[LDA] ordered Ge0.125Si0.875 (space group P-4m2): unit cell volume = 160.3 Å³, number of atoms in the cell = 8
[r2SCAN+U] lithium iron fluoride Li2FeF4 (space group P4_1): unit cell volume (Z = 4) = 295.4 Å³
[r2SCAN] intermetallic ScMgNb (space group P4/nmm): cell volume (6 atoms) = 130.1 Å³
[r2SCAN+rVV10] ruthenium manganese antimonide Ru2MnSb (space group Fm-3m): cell volume (16 atoms) = 237.3 Å³, volume per atom = 14.83 Å³
[PET-MAD-S 1.6 (machine-learned potential)] In2Ga3AlN6 (space group Cm): unit cell volume = 300.2 Å³, number of atoms in the cell = 24, volume per atom = 12.51 Å³
[PET-OMat-S (machine-learned potential)] intermetallic TaWPd6 (space group Cmmm): cell volume V (16 atoms) = 245.3 Å³
[HSE06] Na3Ca3Sb2Bi (space group P-62m): unit cell volume = 265.5 Å³, number of atoms in the cell = 9
[r2SCAN] intermetallic YbMg2 (space group Fd-3m): unit cell volume (24 atoms) = 642.2 Å³
[LDA] Na2SO4 (V): volume of the unit cell (56 atoms) = 661.4 Å³
[r2SCAN] YSc(BO3)2 (space group R-3): unit cell volume (hexagonal axes) = 327.3 Å³, number of atoms in the cell = 30
[r2SCAN] cadmium hafnium nitride CdHf3N4 (space group Pm-3m): unit cell volume = 95.08 Å³, number of formula units Z = 1
[optB88-vdW] hafnium zirconium tin oxide Hf2ZrSnO8 (space group Cm): cell volume = 345.7 Å³, number of formula units Z = 2
[r2SCAN] fluorite-type NiSi2: unit cell volume = 156.0 Å³, number of formula units Z = 4
[GFN1-xTB (tight binding)] Al2Ga2P2AsSb (space group Pmm2): unit cell volume = 185.1 Å³, number of formula units Z = 1
[PBEsol] Sn5Si6Ge (space group P1): unit-cell volume = 270.6 Å³, number of formula units Z = 1
[r2SCAN] strontium molybdenum oxide SrMoO4 (space group P4/nbm): cell volume V (12 atoms) = 175.0 Å³